First-principles data

| compound | symmetry | system | functional | remark | result |
|---|---|---|---|---|---|
| tetragonal MnScZr2 | No. 139 | - | r²SCAN | - | B0 74 GPa |
| Mg0.375Cd0.1875Zn0.4375O/ZnO on ZnO(10−10) | - | - | HSE06 + SOC | this method failed a lab check: barrier for holes | valence band discontinuity ΔEv (positive if higher in Mg0.375Cd0.1875Zn0.4375O) -0.188 eV |
| half-Heusler BiHfRh | - | CB electrons | r2SCAN + SOC | The undoped crystal's own electrons and holes change the coefficient by 10 μV/K or more up to 10¹⁸ per cm³ at 600 K and up to 10¹⁹ at 900 K, and the second set's often at heavier doping and lower temperature too. Those values hang on the gap, and on giving electrons and holes the same relaxation time. HSE06 gives these bands a gap of 0.76 eV | S (600 K, doping 1e+18 cm⁻³) -397 μV/K; S (600 K, doping 1e+19 cm⁻³) -228 μV/K; S (600 K, doping 1e+20 cm⁻³) -111 μV/K; S (600 K, doping 1e+21 cm⁻³) -112 μV/K |
| orthorhombic Si4W3Zr2 | No. 62 | - | r²SCAN | - | bandgap calculated with spin–orbit coupling (SOC) 0.00 eV |
| TeO2 (110) [P4_12_12]/Mg3Sb2 (0001) [P-3m1] interface, lattice match 2 | - | - | r2SCAN+rVV10 with HSE06 band edges | - | valence band discontinuity ΔEv (positive if higher in TeO2) -2.98 eV; conduction band discontinuity ΔEc (positive if higher in TeO2) 0.626 eV |
| La2CuSnO6 | P21/m | (001) surface | r²SCAN | - | surface energy γ 1.46 J/m2 |
| orthorhombic CsF2H4N | No. 62 | hole carriers | HSE06 + SOC | The holes are so heavy that they may hop rather than move in bands, which the calculation assumes | S (300 K, doping 1e+18 cm⁻³) 742 μV/K; S (300 K, doping 1e+19 cm⁻³) 543 μV/K; S (300 K, doping 1e+20 cm⁻³) 345 μV/K; S (300 K, doping 1e+21 cm⁻³) 148 μV/K |
| tetragonal La2MgPt3Si4 | No. 115 | - | r²SCAN | - | 400–700 nm absorption cross section per volume of a sphere in water in the small-particle limit 17 μm²/μm³; 700–1350 nm absorption cross section per volume of a sphere in water in the small-particle limit 8.8 μm²/μm³ |
| monoclinic GaInLi2O4 | No. 10 | - | r²SCAN | - | effective mass of holes in a direction inclined at 11° to [10−1] 1.2 m_e; mh* along b 2.6 m_e; effective mass of holes in a direction inclined at 13° to [101] 2.9 m_e |
| CrSi2-type tantalum digermanide | - | - | r²SCAN | - | r2SCAN electron-phonon resistivity at room temperature in the lowest-resistivity direction 41.16 uOhm cm; ρ_max/ρ_min over crystal directions in r2SCAN 1.12; r2SCAN electron-phonon resistivity at 77 K in the Ziman approximation 7.02 uOhm cm; phonon-limited (1/ρ)(dρ/dT) at room temperature from r2SCAN 0.361 % per K; electron transport lifetime τtr at room temperature (Drude model, r2SCAN) 7.3 fs; intraband plasma energy at the r2SCAN level 3.87 eV |
| orthorhombic B2K2S5 | No. 60 | - | HSE06 | - | cell volume per atom 33.3 Å^3/atom |
| hexagonal CuTe2Y6 | No. 189 | - | r2SCAN+rVV10 | - | total spin moment (SOC included) 0.50 μB per formula unit |
| rhombohedral AsSbSe2Te | No. 160 | V_Se, site 3a at 0 0 0.39, in the growth that favours it most | r2SCAN+rVV10 with HSE06 band edges | further charges may be stable | defect formation energy ΔHD,q (q = +2, EF = EV) 0.47 eV; defect formation energy ΔHD,q (q = 0, EF = EV) 1.24 eV |
| Cs2GeP4O13 | P-1 | - | r²SCAN | - | Fröhlich polaron constant α of conduction electrons 4.37; stabilisation energy of the electron polaron 191 meV; conduction-band polaron mass 2.3 m_e; ⟨ħω_LO⟩ 41 meV |
| SbTeSe3 | P21/m | - | r2SCAN+rVV10 | - | crystallographic density Dx 5.09 g/cm³ |
| ScIr2Pb | Fm-3m | - | HSE06 | - | cell volume per atom 17.3 Å^3/atom |